Computed values

* TiFe2Rh2Pt3 intermetallic (space group #72): PBE (remark: another spin order may be lower) total spin moment per formula unit 6.82 μB
* chromium manganese nitride (CrMn3N) (space group #123): PBE total spin moment per formula unit 0.62 μB
* ThOTe (space group P4/nmm): r2SCAN+rVV10 total spin moment per formula unit 0.00 μB
* Mg3SeS2 (space group Cc): r2SCAN+rVV10 total spin moment per formula unit 0.00 μB
* LiNb3SbBr3Cl4 (space group P3m1): r2SCAN+rVV10 total spin moment per formula unit 0.00 μB
* FeCo3Ni3 intermetallic (space group #146): r²SCAN total spin moment per formula unit 10.23 μB
* Na2GeSe3 (space group P21/c): HSE06 total spin moment per formula unit 0.00 μB
* BiRuO4 (space group P21/c): r2SCAN+U total spin moment per formula unit 0.00 μB
* lutetium tantalum nitride (LuTaN2) (space group #160): r²SCAN total spin moment per formula unit 0.00 μB
* Ti3Co3Ge2Si (space group #189): SCAN (remark: another spin order may be lower) total spin moment per formula unit 1.39 μB
* RbLiMgO2 (space group C2/m): r²SCAN total spin moment per formula unit 0.00 μB
* MnPt2Ga intermetallic (space group #225): PBEsol (remark: another spin order may be lower) total spin moment per formula unit 4.05 μB